{"compound": "a-As₀.₃₉Se₀.₃₁Ge₀.₃", "method": "r²SCAN+rVV10", "remark": "a learned potential made the glass", "gravimetric density [g/cm³]": 4.684, "Young's modulus of elasticity [GPa]": 29.130, "mean coordination number": 2.993, "bond length (mean) [angstrom]": 2.453, "per-atom formation energy [eV/atom]": -0.024}
{"compound": "Nb₆SnTe", "space_group": "Pm-3", "method": "r²SCAN+rVV10", "volumetric mass density [g/cm³]": 9.13, "E_hull (compound itself excluded from the hull) [meV/atom]": -33, "energy of cohesion [eV/atom]": 6.13, "electronic DOS g(E_F) [per eV per atom]": 0.33}